Calculated properties

| Compound | Symmetry | Theory | Result |
|---|---|---|---|
| SrBi3Ru4O14 | C2, monoclinic | DFT (r2SCAN) | Sr-4d N(E_F) per eV per Sr atom 0.009; Bi-6s N(E_F) per eV per Bi atom 0.018; Bi-6p N(E_F) per eV per Bi atom 0.097; Ru-4d N(E_F) per eV per Ru atom 0.79; O-2p N(E_F) per eV per O atom 0.077 |
| Y2PtZn | Fm-3m | DFT (r2SCAN) | Y-4d N(E_F) per eV per Y atom 0.50; Pt-5d N(E_F) per eV per Pt atom 0.18; Zn-3d N(E_F) per eV per Zn atom 0.008 |
| AgNiSe2 | R-3m | DFT (r2SCAN) | Ag-4d N(E_F) per eV per Ag atom 0.065; Ni-3d N(E_F) per eV per Ni atom 0.33; Se-4p N(E_F) per eV per Se atom 0.34 |
| Ti2CS | P63/mmc | DFT (r2SCAN) | Ti-3d N(E_F) per eV per Ti atom 0.44; C-2p N(E_F) per eV per C atom 0.023; S-3p N(E_F) per eV per S atom 0.028 |
| V2FeNi | P4/mmm, tetragonal | DFT (r2SCAN) | V-3d N(E_F) per eV per V atom 1.39; Fe-3d N(E_F) per eV per Fe atom 0.44; Ni-3d N(E_F) per eV per Ni atom 0.75 |
| La2Ni2In3 | C2/m | DFT (r2SCAN) | La-5d N(E_F) per eV per La atom 0.97; La-4f N(E_F) per eV per La atom 0.098; Ni-3d N(E_F) per eV per Ni atom 0.48; In-5s N(E_F) per eV per In atom 0.043; In-5p N(E_F) per eV per In atom 0.41 |
| Sr3Pt8Ag | R3m, rhombohedral | DFT (r2SCAN) | Sr-4d N(E_F) per eV per Sr atom 0.28; Pt-5d N(E_F) per eV per Pt atom 0.57; Ag-4d N(E_F) per eV per Ag atom 0.023 |
| MgIn2Ga6 | P6/mmm | DFT (r2SCAN) | In-5s N(E_F) per eV per In atom 0.19; In-5p N(E_F) per eV per In atom 0.21; Ga-4s N(E_F) per eV per Ga atom 0.050; Ga-4p N(E_F) per eV per Ga atom 0.28 |
| Ca3Ir | Cmcm | r²SCAN+rVV10 | Ca-3d N(E_F) per eV per Ca atom 0.39; Ir-5d N(E_F) per eV per Ir atom 0.25 |
| Sr2Au4GaAl3 | P-4m2, tetragonal | DFT (r2SCAN) | Sr-4d N(E_F) per eV per Sr atom 0.57; Au-5d N(E_F) per eV per Au atom 0.095; Ga-4s N(E_F) per eV per Ga atom 0.036; Ga-4p N(E_F) per eV per Ga atom 0.53; Al-3p N(E_F) per eV per Al atom 0.56 |
| Sr2Au7Zn12 | P-6 | DFT (r2SCAN) | Sr-4d N(E_F) per eV per Sr atom 0.48; Au-5d N(E_F) per eV per Au atom 0.053; Zn-3d N(E_F) per eV per Zn atom 0.006 |
| Sr2CrReO6 | Fm-3m | r²SCAN+U | Sr-4d N(E_F) per eV per Sr atom 0.043; Cr-3d N(E_F) per eV per Cr atom 0.042; Re-5d N(E_F) per eV per Re atom 1.45; O-2p N(E_F) per eV per O atom 0.16 |
| La2Au3Al4Ge | P-4m2, tetragonal | DFT (r2SCAN) | La-5d N(E_F) per eV per La atom 0.59; La-4f N(E_F) per eV per La atom 0.079; Au-5d N(E_F) per eV per Au atom 0.067; Al-3p N(E_F) per eV per Al atom 0.28; Ge-4s N(E_F) per eV per Ge atom 0.059; Ge-4p N(E_F) per eV per Ge atom 0.19 |
| Rh3Pt4Zn2 | C2/m, monoclinic | DFT (r2SCAN) | Rh-4d N(E_F) per eV per Rh atom 1.67; Pt-5d N(E_F) per eV per Pt atom 0.82; Zn-3d N(E_F) per eV per Zn atom 0.017 |
| Hf4In3 | P6/mmm | DFT (r2SCAN) | Hf-5d N(E_F) per eV per Hf atom 0.39; In-5s N(E_F) per eV per In atom 0.008; In-5p N(E_F) per eV per In atom 0.072 |
| MgHfZr2C | P4/mmm, tetragonal | DFT (r2SCAN) | Hf-5d N(E_F) per eV per Hf atom 0.70; Zr-4d N(E_F) per eV per Zr atom 0.69; C-2p N(E_F) per eV per C atom 0.059 |